Computed values

We ran r2SCAN meta-GGA on RbSr$_4$(BO$_3$)$_3$ (Ama2) and found that its highest phonon frequency is 1339 cm-1, its highest longitudinal phonon frequency at gamma is 1339 cm-1, its mean phonon frequency is 433 cm-1, its Debye temperature of the mean phonon frequency is 831 K, its widest phonon gap is 225 cm-1 and its zero point energy is 80.6 meV/atom.
We ran r2SCAN meta-GGA on Na$_3$BiO$_3$ (I-43m) and found that its highest phonon frequency is 635 cm-1, its mean phonon frequency is 253 cm-1, its Debye temperature of the mean phonon frequency is 486 K, its widest phonon gap is 174 cm-1, its zero point energy is 47.1 meV/atom and its isochoric specific heat at 298 K is 0.463 J/(g K).
When Co(BF4)2 (C2/c) is calculated with r²SCAN+U+rVV10, the highest phonon frequency is 1338 cm-1, the highest longitudinal phonon frequency at gamma is 1338 cm-1, the mean phonon frequency is 452 cm-1, the Debye temperature of the mean phonon frequency is 866 K, the widest phonon gap is 166 cm-1 and the zero point energy is 84.0 meV/atom.
When Zr$_3$O (R-3c) is calculated with r2SCAN meta-GGA, the highest phonon frequency is 438 cm-1, the mean phonon frequency is 231 cm-1, the Debye temperature of the mean phonon frequency is 442 K, the widest phonon gap is 137 cm-1, the zero point energy is 42.9 meV/atom and the isochoric specific heat at 298 K is 0.305 J/(g K).
When La$_3$SbN$_2$ (Pmmn) is calculated with r2SCAN meta-GGA (remark: may be too low, without LO-TO splitting), the highest phonon frequency is 513 cm-1.
We ran r2SCAN meta-GGA on witherite (barium carbonate) and found that its highest phonon frequency is 1532 cm-1, its highest longitudinal phonon frequency at gamma is 1532 cm-1, its mean phonon frequency is 504 cm-1, its Debye temperature of the mean phonon frequency is 967 K, its widest phonon gap is 418 cm-1 and its zero point energy is 93.8 meV/atom.
When FeP$_2$O$_7$ (P2$_1$/m) is calculated with r²SCAN+U (remark: may be too low, without LO-TO splitting), the highest phonon frequency is 1128 cm-1.
We ran r2SCAN meta-GGA on ZnSnO$_2$ (C2/m) and found that its highest phonon frequency is 601 cm-1, its highest longitudinal phonon frequency at gamma is 595 cm-1, its mean phonon frequency is 272 cm-1, its Debye temperature of the mean phonon frequency is 523 K, its widest phonon gap is 0 cm-1 and its zero point energy is 50.7 meV/atom.
When β-cuprous iodide (P-3m1) is calculated with r²SCAN+rVV10, the highest phonon frequency is 177 cm-1, the highest longitudinal phonon frequency at gamma is 175 cm-1, the mean phonon frequency is 96 cm-1, the Debye temperature of the mean phonon frequency is 184 K, the widest phonon gap is 19 cm-1 and the zero point energy is 17.8 meV/atom. In experiments on CuI (zincblende, F-43m), the zone-centre LO phonon is 18.7 meV (4 K) and the Debye temperature is 181 K.
We ran r²SCAN+U on K$_2$MnU$_3$O$_{11}$ (R-3c) and found that its highest phonon frequency is 815 cm-1, its mean phonon frequency is 296 cm-1, its Debye temperature of the mean phonon frequency is 568 K, its widest phonon gap is 64 cm-1, its zero point energy is 55.1 meV/atom and its isochoric specific heat at 298 K is 0.340 J/(g K).
We ran r2SCAN meta-GGA on SrAg2TiF8 (P2/m) and found that its highest phonon frequency is 663 cm-1, its highest longitudinal phonon frequency at gamma is 663 cm-1, its mean phonon frequency is 231 cm-1, its Debye temperature of the mean phonon frequency is 443 K, its widest phonon gap is 93 cm-1 and its zero point energy is 43.0 meV/atom.
We ran r2SCAN meta-GGA on Ni$_3$PdSi$_4$ (P2$_1$/m) and found that its highest phonon frequency is 417 cm-1, its mean phonon frequency is 246 cm-1, its Debye temperature of the mean phonon frequency is 471 K, its widest phonon gap is 8 cm-1, its zero point energy is 45.7 meV/atom and its isochoric specific heat at 298 K is 0.445 J/(g K).
We ran r²SCAN+U+rVV10 on MnSn2I6 (P-31m) and found that its highest phonon frequency is 166 cm-1, its highest longitudinal phonon frequency at gamma is 162 cm-1, its mean phonon frequency is 78 cm-1, its Debye temperature of the mean phonon frequency is 149 K, its widest phonon gap is 0 cm-1 and its zero point energy is 14.4 meV/atom.
When AlGeP (P3m1) is calculated with r2SCAN meta-GGA, the highest phonon frequency is 474 cm-1, the highest longitudinal phonon frequency at gamma is 473 cm-1, the mean phonon frequency is 266 cm-1, the Debye temperature of the mean phonon frequency is 511 K, the widest phonon gap is 8 cm-1 and the zero point energy is 49.5 meV/atom.
We ran r²SCAN+U on SrMn2(P2O7)2 (P-1) and found that its highest phonon frequency is 1244 cm-1, its highest longitudinal phonon frequency at gamma is 1239 cm-1, its mean phonon frequency is 500 cm-1, its Debye temperature of the mean phonon frequency is 960 K, its widest phonon gap is 174 cm-1 and its zero point energy is 93.0 meV/atom.
We ran r2SCAN meta-GGA on Ca$_4$HoO(BO$_3$)$_3$ (Cm) and found that its highest phonon frequency is 1371 cm-1, its highest longitudinal phonon frequency at gamma is 1367 cm-1, its mean phonon frequency is 465 cm-1, its Debye temperature of the mean phonon frequency is 893 K, its widest phonon gap is 279 cm-1 and its zero point energy is 86.6 meV/atom.
When YAsS$_3$ (Ama2) is calculated with r²SCAN+rVV10, the highest phonon frequency is 375 cm-1, the highest longitudinal phonon frequency at gamma is 374 cm-1, the mean phonon frequency is 196 cm-1, the Debye temperature of the mean phonon frequency is 375 K, the widest phonon gap is 15 cm-1 and the zero point energy is 36.4 meV/atom.
When C$_8$H$_{10}$Br$_2$MnN$_4$O$_2$ (C2/c) is calculated with r²SCAN+rVV10, the highest phonon frequency is 3661 cm-1, the highest longitudinal phonon frequency at gamma is 3661 cm-1, the mean phonon frequency is 1018 cm-1, the Debye temperature of the mean phonon frequency is 1953 K, the widest phonon gap is 1522 cm-1 and the zero point energy is 189.4 meV/atom.
When sodium tetrahydroborate (P4$_2$/nmc) is calculated with r2SCAN meta-GGA, the highest phonon frequency is 2465 cm-1, the mean phonon frequency is 985 cm-1, the Debye temperature of the mean phonon frequency is 1890 K, the widest phonon gap is 1069 cm-1, the zero point energy is 183.2 meV/atom and the isochoric specific heat at 298 K is 1.88 J/(g K).
When samarium metaborate (C2/c) is calculated with r2SCAN meta-GGA, the highest phonon frequency is 1577 cm-1, the highest longitudinal phonon frequency at gamma is 1577 cm-1, the mean phonon frequency is 606 cm-1, the Debye temperature of the mean phonon frequency is 1162 K, the widest phonon gap is 38 cm-1 and the zero point energy is 112.6 meV/atom.
When Al$_2$SiSe (I-42d) is calculated with r2SCAN meta-GGA, the highest phonon frequency is 496 cm-1, the highest longitudinal phonon frequency at gamma is 496 cm-1, the mean phonon frequency is 249 cm-1, the Debye temperature of the mean phonon frequency is 477 K, the widest phonon gap is 12 cm-1 and the zero point energy is 46.2 meV/atom.
When BaLa$_2$IrO$_6$(O$_2$) (P2/m) is calculated with r2SCAN meta-GGA, the highest phonon frequency is 906 cm-1, the mean phonon frequency is 310 cm-1, the Debye temperature of the mean phonon frequency is 595 K, the widest phonon gap is 189 cm-1, the zero point energy is 57.6 meV/atom and the isochoric specific heat at 298 K is 0.329 J/(g K).
We ran r2SCAN meta-GGA on YRhB$_4$ (Pbam) and found that its highest phonon frequency is 883 cm-1, its mean phonon frequency is 449 cm-1, its Debye temperature of the mean phonon frequency is 862 K, its widest phonon gap is 58 cm-1, its zero point energy is 83.6 meV/atom and its isochoric specific heat at 298 K is 0.430 J/(g K).
When Ba$_2$SrBiO$_6$ (P2$_1$/c) is calculated with r2SCAN meta-GGA (remark: may be too low, without LO-TO splitting), the highest phonon frequency is 602 cm-1.